crystal & space group & functional & result \\
\hline
Li$_3$Ni$_4$O$_8$ & P$\bar{1}$ & r2SCAN+U & D$_{calc}$ 4.79 g/cc; energy above the convex hull of competing phases 15 meV/atom \\
Na3UF8 & I4/mmm & DFT-r2SCAN & atomic volume 13 Å^3/atom \\